Calculated properties

Task: estimate the r2SCAN meta-GGA result for Ti4CN3 [Pmmm].
Answer: λ 0.599 and electronic mean free path at room temperature 4.714 nm

Task: estimate the r2SCAN meta-GGA result for PtRh₃ [Pmm2].
Answer: λ 0.732 and electronic mean free path at room temperature 2.886 nm

Task: estimate the r2SCAN meta-GGA result for Ca₂AgIn [Fm-3m].
Answer: λ 0.468 and electronic mean free path at room temperature 6.364 nm